Crystal & Space group & Method & Result \\
\hline
rubidium monophosphide & Pnma, no. 62 & r2SCAN+rVV10 & partial DOS of P 3p states at E_F per eV and P atom 0.44 \\
TiVWAl & F-43m, no. 216 & r2SCAN & partial DOS of Ti 3d states at E_F per eV and Ti atom 0.55; partial DOS of V 3d states at E_F per eV and V atom 0.28; partial DOS of W 5d states at E_F per eV and W atom 0.16; partial DOS of Al 3p states at E_F per eV and Al atom 0.046 \\
Ca3RuGa3 & C2/m, no. 12 & r2SCAN & partial DOS of Ca 3d states at E_F per eV and Ca atom 0.37; partial DOS of Ru 4d states at E_F per eV and Ru atom 0.87; partial DOS of Ga 4s states at E_F per eV and Ga atom 0.039; partial DOS of Ga 4p states at E_F per eV and Ga atom 0.53 \\
VWPt14 & P4/mmm, no. 123 & r2SCAN & partial DOS of V 3d states at E_F per eV and V atom 1.42; partial DOS of W 5d states at E_F per eV and W atom 0.82; partial DOS of Pt 5d states at E_F per eV and Pt atom 0.86 \\
La12Ni5Bi & Immm, no. 71 & r2SCAN & partial DOS of La 5d states at E_F per eV and La atom 0.93; partial DOS of La 4f states at E_F per eV and La atom 0.099; partial DOS of Ni 3d states at E_F per eV and Ni atom 0.24; partial DOS of Bi 6s states at E_F per eV and Bi atom 0.025; partial DOS of Bi 6p states at E_F per eV and Bi atom 0.27 \\
In15SnO24 & C2, no. 5 & r2SCAN & partial DOS of In 5s states at E_F per eV and In atom 0.028; partial DOS of In 5p states at E_F per eV and In atom 0.013; partial DOS of Sn 5s states at E_F per eV and Sn atom 0.048; partial DOS of Sn 5p states at E_F per eV and Sn atom 0.007; partial DOS of O 2p states at E_F per eV and O atom 0.013 \\
Mg8ZnGa2 & C2/m, no. 12 & r2SCAN & partial DOS of Zn 3d states at E_F per eV and Zn atom 0.004; partial DOS of Ga 4s states at E_F per eV and Ga atom 0.041; partial DOS of Ga 4p states at E_F per eV and Ga atom 0.53 \\
Sc2PdGa2 & P4/mbm & r2SCAN & partial DOS of Sc 3d states at E_F per eV and Sc atom 0.92; partial DOS of Pd 4d states at E_F per eV and Pd atom 0.16; partial DOS of Ga 4s states at E_F per eV and Ga atom 0.019; partial DOS of Ga 4p states at E_F per eV and Ga atom 0.25 \\
SrInAl & C2/m, no. 12 & r2SCAN & partial DOS of Sr 4d states at E_F per eV and Sr atom 0.24; partial DOS of In 5s states at E_F per eV and In atom 0.055; partial DOS of In 5p states at E_F per eV and In atom 0.16; partial DOS of Al 3p states at E_F per eV and Al atom 0.19 \\
Th4GeAsSe2 & P2/m, no. 10 & r2SCAN+rVV10 & partial DOS of Se 4p states at E_F per eV and Se atom 0.062 \\
Ag3GeBr2F6 & C2/m & r2SCAN & partial DOS of Ag 4d states at E_F per eV and Ag atom 0.75; partial DOS of Ge 4s states at E_F per eV and Ge atom 0.002; partial DOS of Ge 4p states at E_F per eV and Ge atom 0.008; partial DOS of Br 4p states at E_F per eV and Br atom 1.06; partial DOS of F 2p states at E_F per eV and F atom 0.066 \\
TlAgSbTe3 & P21/m & r2SCAN+rVV10 & partial DOS of Tl 6s states at E_F per eV and Tl atom 0.096; partial DOS of Tl 6p states at E_F per eV and Tl atom 0.097; partial DOS of Ag 4d states at E_F per eV and Ag atom 0.11; partial DOS of Sb 5s states at E_F per eV and Sb atom 0.23; partial DOS of Sb 5p states at E_F per eV and Sb atom 0.048; partial DOS of Te 5s states at E_F per eV and Te atom 0.005 \\
Ca3Pd3Cu2 & Cmcm & r2SCAN & partial DOS of Ca 3d states at E_F per eV and Ca atom 0.28; partial DOS of Pd 4d states at E_F per eV and Pd atom 0.13; partial DOS of Cu 3d states at E_F per eV and Cu atom 0.083 \\
RbPbCo2Cl8 & R-3, no. 148 & r2SCAN+U+rVV10 & partial DOS of Pb 6s states at E_F per eV and Pb atom 0.71; partial DOS of Pb 6p states at E_F per eV and Pb atom 0.007; partial DOS of Co 3d states at E_F per eV and Co atom 0.37; partial DOS of Cl 3p states at E_F per eV and Cl atom 0.44 \\
Zr6C2NS3 & C2/m, no. 12 & r2SCAN & partial DOS of Zr 4d states at E_F per eV and Zr atom 0.90; partial DOS of C 2p states at E_F per eV and C atom 0.041; partial DOS of N 2p states at E_F per eV and N atom 0.034; partial DOS of S 3p states at E_F per eV and S atom 0.10 \\
CoIr2Pd & R-3m, no. 166 & r2SCAN & partial DOS of Co 3d states at E_F per eV and Co atom 1.23; partial DOS of Ir 5d states at E_F per eV and Ir atom 1.15; partial DOS of Pd 4d states at E_F per eV and Pd atom 1.09 \\
Y5Ir4Si14 & P21/c, no. 14 & r2SCAN & partial DOS of Y 4d states at E_F per eV and Y atom 0.48; partial DOS of Ir 5d states at E_F per eV and Ir atom 0.47; partial DOS of Si 3p states at E_F per eV and Si atom 0.20 \\
CeEuNi2Sn4 & Amm2, no. 38 & r2SCAN & partial DOS of Sn 5p states at E_F per eV and Sn atom 0.27 \\
NbNi3 & Pmmn & r2SCAN & partial DOS of Nb 4d states at E_F per eV and Nb atom 0.64; partial DOS of Ni 3d states at E_F per eV and Ni atom 0.51 \\
Ca2Pd3AuIn2 & P3m1 & r2SCAN & partial DOS of Ca 3d states at E_F per eV and Ca atom 0.29; partial DOS of Pd 4d states at E_F per eV and Pd atom 0.18; partial DOS of Au 5d states at E_F per eV and Au atom 0.072; partial DOS of In 5s states at E_F per eV and In atom 0.071; partial DOS of In 5p states at E_F per eV and In atom 0.73 \\
ZrCu2Zn3 & P6/mmm, no. 191 & r2SCAN & partial DOS of Zr 4d states at E_F per eV and Zr atom 0.82; partial DOS of Cu 3d states at E_F per eV and Cu atom 0.080; partial DOS of Zn 3d states at E_F per eV and Zn atom 0.007 \\
MgZrIr & Pnma, no. 62 & r2SCAN & partial DOS of Zr 4d states at E_F per eV and Zr atom 0.74; partial DOS of Ir 5d states at E_F per eV and Ir atom 0.35 \\
CuRuO4 & P21/c, no. 14 & r2SCAN+U & partial DOS of Cu 3d states at E_F per eV and Cu atom 0.092; partial DOS of Ru 4d states at E_F per eV and Ru atom 0.51; partial DOS of O 2p states at E_F per eV and O atom 0.19 \\
β-gold monoselenide & - & r2SCAN+rVV10 & partial DOS of Au 5d states at E_F per eV and Au atom 0.019; partial DOS of Se 4p states at E_F per eV and Se atom 0.056 \\